Simulation summary

We ran r2SCAN on MnReO4 (space group Cm) and found that its magnetic moment is 0.00 μB per formula unit. We ran r2SCAN on CaRu2Si2 (space group #139) and found that its net magnetic moment is 0.00 μB per formula unit.